compound	symmetry	theory	average atomic basin volume of barium from Bader analysis [Å³]	average atomic basin volume of zirconium from Bader analysis [Å³]	average atomic basin volume of oxygen from Bader analysis [Å³]
Ba2Zr2O5	Imma	r2SCAN	23.9	15.7	14.1